Simulation summary

PBEsol gives Ba2PdTe4 (space group Immm) a formation energy of -1.1 eV atom⁻¹. r2SCAN gives the (30-31) facet of MgAu3 (space group P6_3/mmc) a surface formation energy of 1.0 J/m^2. r2SCAN gives RuOsAs4 (space group P2/m) a calculated band gap of 0.7 eV. r2SCAN gives NaYTe2 (space group R-3m) a cell volume per atom of 32 Å³/atom. r2SCAN gives CaGe2S2 (space group P-3m1) a cell volume per atom of 24 Å³/atom. PBE gives Nd2Sb (space group I4/mmm) a density of 7.32 g/cm^3, an energy relative to competing phases of 17 meV atom⁻¹ and an electronic density of states at the Fermi level N(E_F) of 1.25 per eV per atom. r2SCAN+rVV10 predicts that RbAgSe (space group Pnma) has a magnetization M of 0.0 Bohr magnetons per atom. r2SCAN gives MoRuCo2 (space group P4/mmm) a cell volume per atom of 12 Å³/atom.